Formula & Symmetry & Case & Method & Result \\
\hline
AcBrCl2 & Pm & - & r²SCAN+rVV10 & bulk modulus 32 GPa \\
GeNb2O6 & C2/c & - & r²SCAN & formation energy -2.53 eV per atom \\
delafossite copper scandium oxide & #166 & Mg substitutional on Cu & r²SCAN with HSE06 band edges & zero phonon line (hole capture at charge 0) 2.58 eV; relaxation energy (hole capture at charge 0) 0.41 eV; mean phonon energy (hole capture at charge 0) 64 meV; lower bound on the Huang Rhys factor (hole capture at charge 0) 6.5; classical barrier to nonradiative capture (hole capture at charge 0) 2.84 eV; emission peak if radiative (hole capture at charge 0) 2.16 eV \\
stannic sulfide (SnS$_2$) & #227 & Sb substitutional on Sn & HSE06 & transition level above valence band (+1/0) 1.56 eV; transition level below conduction band (+1/0) 0.52 eV; transition level above valence band (0/-1) 1.63 eV; transition level below conduction band (0/-1) 0.45 eV \\
Ni2Sc2O7 & Fd-3m & at 600 K & r²SCAN+U & frequency below which heat is carried in 100 nm grains (50%) 105 cm-1; frequency below which heat is carried in 100 nm grains (90%) 430 cm-1 \\
SrCaZnAs$_2$ & #36 & S substitutional on As (6-fold site), substituted fraction x = 1/12 & r²SCAN+SOC & computed widest gap near the Fermi level 0.989 eV; computed gap between filled and empty levels 0.000 eV \\
Sr$_2$CuGaO$_3$S & #129 & - & r²SCAN & electron density of states mass 0.32 m_e; effective density of conduction states at 300 K 4.5e+18 per cm³; distance to the next conduction band 0.48 eV; hole mass 1.3 m_e; hole density of states mass 3.5 m_e; effective density of valence states at 300 K 1.6e+20 per cm³ \\
SrNbSe3 & Pm-3m & - & r²SCAN & density of states within about 0.2 eV of the Fermi level 0.336 states/eV per atom \\